With r2SCAN+rVV10, we obtain for La8SbAs3Te4 [R-3m, no. 166] an As quadrupolar coupling constant CQ (absolute value) of 7.05 MHz and a position of the highest-frequency peak in the arsenic NQR spectrum of 3.54 MHz.